- Co<sub>3</sub>Zn<sub>5</sub> (Cmmm, no. 65): r2SCAN conventional cell volume (16 atoms) 199.8 Å³, volume per atom 12.49 Å³
- Li<sub>5</sub>AuCu<sub>4</sub> (Cmmm, no. 65): HSE06 unit cell volume 276.7 Å³, number of formula units Z 2, volume per atom 13.84 Å³